Simulation summary

Formula & Space group & Case & Theory & E_bind for C_{N}⁺ + O_{N}⁺ → (C_{N}–O_{N})²⁺ (> 0 is attractive) [eV] & E_bind for C_{N}⁰ + O_{N}⁺ → (C_{N}–O_{N})⁺ (> 0 is attractive) [eV] & E_bind for C_{N}⁻ + O_{N}⁺ → (C_{N}–O_{N})⁰ (> 0 is attractive) [eV] \\
\hline
beta-Si3N4 & P63/m & C on N's site next to O on N's site & r²SCAN & -0.52 & -0.03 & 0.80 \\